| compound | symmetry | system | theory | remark | result |
|---|---|---|---|---|---|
| Ca₂OTe | P4/nmm, #129 | free carriers (electrons) | r2SCAN+SOC | - | highest power factor over relaxation time (300 K) 3.4 ×10¹⁰ W/(m K² s); highest power factor over relaxation time (600 K) 9.4 ×10¹⁰ W/(m K² s); highest power factor over relaxation time (900 K) 16 ×10¹⁰ W/(m K² s) |
| YThFe₂Rh₂GeSi₃ | P4mm, #99 | double counting: fixed, bands: pbesol, kelvin: 600 | PBEsol+DMFT at 600 K with a fixed double counting | - | magnetic ions' share of the states at the poorer edge of the gap by DMFT, taken as 0 if there is no gap or a wide band sets it 0.00 % |
| rubidium tetraborate (Rb₂B₄O₇) | P1̄, #2 | - | r2SCAN meta-GGA | - | electron density of states mass 0.59 m_e; effective density of conduction states at 300 K 1.1e+19 per cm³; distance to the next conduction band 0.89 eV; hole mass 15 m_e; hole density of states mass 16 m_e; effective density of valence states at 300 K 1.5e+21 per cm³ |
| CeMgCl6 | C2/m | - | r2SCAN+rVV10 | - | effective density of valence states at 300 K 2.2e+20 per cm³; distance to the next valence band 0.14 eV |
| Co₃SnB(110) | Pm3̄m, #221 | outermost layer half a plane of Co, subsurface CoSnB | r2SCAN meta-GGA | - | surface energy 2.00 J/m2 |
| Nd2Ni2S | R-3m | - | r2SCAN meta-GGA | - | bulk modulus 91 GPa |
| Ir2SnGeTe8 | P-1 | - | HSE06 hybrid DFT | - | volume 27.0 Å³/atom |
| Ca₂MgCu₂(100) | C2/c, #15 | - | r2SCAN meta-GGA | - | surface energy 0.78 J/m2 |
| La₇AsBr₁₂ | R3̄, #148 | - | r2SCAN+rVV10 | - | mean Bader basin volume (La) 24.1 Å³; mean Bader basin volume (As) 33.5 Å³; mean Bader basin volume (Br) 40.0 Å³ |
| Sr₂PdIrO₆(311̄) | C2/m, #12 | outermost layer O, subsurface O, O and Sr₂PdIr | r2SCAN meta-GGA | - | outer atoms move out from slab middle (O) -0.12 Å |
| rutile titania | P4₂/mnm, #136 | fluorine-vacancy pair (FO–VO) | r2SCAN meta-GGA | sensitive to the host's soft mode; F_O–v_O(+3) may not be converged | lowest energy found relative to the nearest pair (charge +3, 3.9 Å apart) 0.79 eV; lowest energy found relative to the nearest pair (charge +3, 3.96 Å apart) 0.98 eV; lowest energy found relative to the nearest pair (charge +3, 4.45 Å apart) 0.02 eV |
| Ag₂CuBrCl₂ | Cmc2₁, #36 | - | r2SCAN+rVV10 | - | electron mass (along b) 0.42 m_e; electron mass (along a) 0.44 m_e; electron mass (along c) 0.58 m_e |
| Y4InSnC2 | P-6m2 | - | r2SCAN meta-GGA | - | permittivity at 633 nm (ε1) 0.02; permittivity at 633 nm (ε2) 11 |
| CuScHfS4 | Imma | self-trapped hole | r2SCAN meta-GGA | no self-trapped carrier was found | trapping energy 0.00 eV |
| Mg₄Pd₂Cu | R3̄m, #166 | - | r2SCAN meta-GGA | - | mean Bader basin volume (Mg) 6.7 Å³; mean Bader basin volume (Pd) 37.4 Å³; mean Bader basin volume (Cu) 20.5 Å³ |
| X2-yttrium monosilicate | - | p-type conduction | HSE06+SOC | - | Seebeck coefficient at 600 K (doping 1e+18 per cm³) 754 μV/K; Seebeck coefficient at 600 K (doping 1e+19 per cm³) 556 μV/K; Seebeck coefficient at 600 K (doping 1e+20 per cm³) 357 μV/K; Seebeck coefficient at 600 K (doping 1e+21 per cm³) 152 μV/K |
| Ca3(BO3)2 | Pnnm | - | r2SCAN meta-GGA | - | electron density of states mass 0.58 m_e; effective density of conduction states at 300 K 1.1e+19 per cm³; distance to the next conduction band 0.48 eV; hole mass 5.0 m_e; hole density of states mass 10 m_e; effective density of valence states at 300 K 8.3e+20 per cm³ |
| NdB2C2 | P4/mbm | - | r2SCAN meta-GGA | - | plasma frequency 5.20 eV; rms Fermi velocity 7.84 ×10⁵ m/s; resistivity times mean free path 15.3 ×10⁻¹⁶ Ω m²; lowest plasma frequency 5.01 eV; highest plasma frequency 5.30 eV; resistivity times mean free path along best axis 15.1 ×10⁻¹⁶ Ω m² |
| Mg₅ZnS₂Te₄ | Cm, #8 | - | evGW0@PBEsol | - | calculated band gap 2.93 eV |
| RaPb₅S₆ | C2/m, #12 | - | r2SCAN+rVV10 | - | hole mass (at 8° from [101]) 0.40 m_e; hole mass (at 9° from [10−1]) 0.44 m_e; hole mass (along b) 0.55 m_e |
| ScBr₄ | C2/m, #12 | - | HSE06 hybrid DFT | - | calculated band gap 3.08 eV |
| barium lanthanum indate (BaLaInO₄) | P2₁/c, #14 | - | r2SCAN meta-GGA | - | bulk modulus 109 GPa |
| BaZnIn₂Sn | I4mm, #107 | - | r2SCAN meta-GGA | - | wavelength (dip in reflectance) 740 nm; reflectance (dip in reflectance) 55 % |
| beta-strontium orthosilicate | P2₁/c, #14 | substitutional carbon impurity at the oxygen site (CO), at (0.35, 0.23, 0.82) on a 4e lattice site | HSE06 hybrid DFT | further charges may be stable | transition level above valence band (+4/+2) 2.22 eV; transition level below conduction band (+4/+2) 4.12 eV; transition level above valence band (+2/0) 2.55 eV; transition level below conduction band (+2/0) 3.79 eV; transition level above valence band (0/-1) 3.54 eV; transition level below conduction band (0/-1) 2.80 eV |
| Mn₃TaO₈ | C2/m, #12 | - | HSE06 hybrid DFT | - | largest atomic moment 3.29 μB; magnetisation 0.00 T; lead of parallel spins over the best other order -4 meV per magnetic atom |
| Hf₃Zr₃ZnBi₂ | P6̄2m, #189 | - | r2SCAN meta-GGA | - | reflectance (450 nm) 46 %; reflectance (550 nm) 51 %; reflectance (633 nm) 51 %; reflectance (650 nm) 51 % |
| Cu₂Ga₂TaSe₅ | P1̄, #2 | - | r2SCAN+rVV10 | - | magnetic moment 0.00 μB/atom |
| AgCu2TaS4 | P-42m | - | r2SCAN+SOC | - | undoped Seebeck coefficient (c, 900 K) 552 μV/K |
| wurtzite-derived zinc antimony nitride | - | - | HSE06+D3 | - | formation energy 0.06 eV/atom |
| Y₃Ag₃SnS₈ | R3̄m, #166 | free carriers (electrons) | HSE06+SOC | - | Seebeck coefficient at 600 K (doping 1e+18 per cm³) -520 μV/K; Seebeck coefficient at 600 K (doping 1e+19 per cm³) -325 μV/K; Seebeck coefficient at 600 K (doping 1e+20 per cm³) -152 μV/K |
| Cs₃BaMg₂H₉ | P3̄m1, #164 | - | r2SCAN shifted to the HSE06 gap | - | onset of direct absorption at 1 per μm 3.89 eV; calculated onset above band gap 0.34 eV; onset of direct absorption at 10 per μm 4.35 eV; direct absorption at 589 nm 0.00 per μm; efficiency of an ideal solar cell 0.5 μm thick by direct absorption 0.5 % |
| Ca₂Rh₄ZnGe₃ | P4̄m2, #115 | - | r2SCAN meta-GGA | - | permittivity at 633 nm (ε1) -5.4; permittivity at 633 nm (ε2) 18 |